Simulation summary

1. monoclinic Zr15MnSi16 (space group C2), dilute Mn solute: LDA (remark: with the Mn on Si) heat of solution of the dopant 0.96 eV, heat of solution of the dopant at saturation 1.03 eV, change of volume by one atom of the dopant 1.0 Å³, binding energy of the dopant with a vacancy -0.43 eV
2. orthorhombic ordered Hf3Sn0.125Si1.875 (space group Imm2), dilute Sn solute: r²SCAN heat of solution of the dopant 0.35 eV, heat of solution of the dopant at saturation 0.80 eV, change of volume by one atom of the dopant 10.4 Å³, binding energy of the dopant with a vacancy 0.50 eV
3. orthorhombic Hf24AlGe15 (space group Imm2), dilute Al solute: r²SCAN heat of solution of the dopant -0.17 eV, heat of solution of the dopant at saturation 0.34 eV, change of volume by one atom of the dopant 2.0 Å³, binding energy of the dopant with a vacancy -0.56 eV
4. orthorhombic HgNb15N16 (space group Fmm2), dilute Hg solute: r²SCAN heat of solution of the dopant 5.22 eV, heat of solution of the dopant at saturation 5.22 eV, change of volume by one atom of the dopant 6.4 Å³